{"formula": "HfSe3 (hafnium triselenide)", "sg": "P21/m", "case": "positive charge carriers (holes)", "xc": "HSE06 + SOC", "maximum S²σ/τ at 300 K [×10¹⁰ W/(m K² s)]": 6.1, "maximum S²σ/τ at 600 K [×10¹⁰ W/(m K² s)]": 15, "maximum S²σ/τ at 900 K [×10¹⁰ W/(m K² s)]": 27}
{"formula": "O11Sn4Sr4", "sg": "Pm", "case": "electron carriers", "xc": "HSE06 + SOC", "maximum S²σ/τ at 300 K [×10¹⁰ W/(m K² s)]": 2.6, "maximum S²σ/τ at 600 K [×10¹⁰ W/(m K² s)]": 7.1, "maximum S²σ/τ at 900 K [×10¹⁰ W/(m K² s)]": 13}